| Crystal | Space group | Method | Result |
|---|---|---|---|
| Cu5GaAl2 | I4/mmm | r²SCAN | conventional cell volume 200.0 Å³; number of atoms in the cell 16 |
| TaNi2Si2 | I4/mmm | GGA-PBEsol | volume of the unit cell 126.0 Å³; number of atoms in the cell 10 |
| Li2Cu3Al | P4/mmm | r²SCAN | unit-cell volume 75.06 Å³; number of atoms in the cell 6 |
| La2Sc2Bi2P | I4/mmm | r2SCAN+rVV10 | conventional cell volume (14 atoms) 398.6 Å³ |
| CsZrAu4 | P6/mmm | r²SCAN | conventional cell volume (6 atoms) 161.3 Å³; volume per atom 26.88 Å³ |
| CoPt2Al4 | P2/m | PET-OMat-S (machine-learned potential) | unit-cell volume 206.4 Å³; number of formula units Z 2 |
| CsK2Cl3 | Immm | r²SCAN | cell volume (Z = 2) 423.4 Å³; volume per atom 35.28 Å³ |
| Mg3Y2LuN3O3 | C2/m | HSE | unit cell volume 297.2 Å³; number of atoms in the cell 24; volume per atom 12.38 Å³ |